Formula & Space group & System & Functional & Result \\
\hline
Na3As-type Li$_3$P & - & - & r2SCAN meta-GGA & isochoric heat capacity (50 K) 8.0 J/(mol K); isochoric heat capacity (100 K) 32.4 J/(mol K); isochoric heat capacity (200 K) 67.2 J/(mol K); isochoric heat capacity (298 K) 82.4 J/(mol K); isochoric heat capacity (600 K) 94.8 J/(mol K); isochoric heat capacity (1000 K) 98.0 J/(mol K) \\
TaNb2Mn3 & P4/mmm & (110) surface, 4.3 Å film & PBEsol+DMFT & electronic heat capacity coefficient γ 72.78 mJ/(mol K²) \\
ErZn$_3$ & Pnma & - & r2SCAN meta-GGA & energy above hull 0.0 meV/atom; states at Fermi level 0.40 per eV per atom; unenhanced Sommerfeld coefficient 3.76 mJ/(mol K²); density 8.60 g/cm³ \\
TaW2 & P-3m1 & - & r2SCAN meta-GGA & energy above hull 34 meV/atom; cohesive energy 8.05 eV/atom; states at Fermi level 0.40 per eV per atom; unenhanced Sommerfeld coefficient 2.85 mJ/(mol K²); density 18.45 g/cm³; formation energy with spin-orbit coupling -0.084 eV/atom \\
(100)-oriented Co$_6$Pd surface & I4/mmm & thickness t = 3.8 Å & PBEsol+DMFT & electronic heat capacity coefficient γ 268.31 mJ/(mol K²) \\
CuAl$_5$S$_8$ & F$\bar{4}$3m & - & a learned potential, quasi-harmonic to first order, at constant pressure, without any electrons' part, on a structure that the potential relaxed and DFT didn't & heat capacity at constant pressure at 300 K by a learned potential 300 J/(mol K) \\
SrMg$_2$(PO$_4$)$_2$ & P$\bar{3}$ & - & r2SCAN, harmonic & ratio of the lowest phonon gap's upper edge to its lower (1 if there is no gap) by r2SCAN 1.06; zero-point energy by r2SCAN 88.0 meV per atom; vibrational entropy at 298 K by r2SCAN 237 J/(mol K) \\
TiCuZn & P$\bar{6}$2m & - & r2SCAN meta-GGA & energy above hull 29 meV/atom; cohesive energy 3.54 eV/atom; states at Fermi level 0.48 per eV per atom; unenhanced Sommerfeld coefficient 3.42 mJ/(mol K²); density 7.01 g/cm³ \\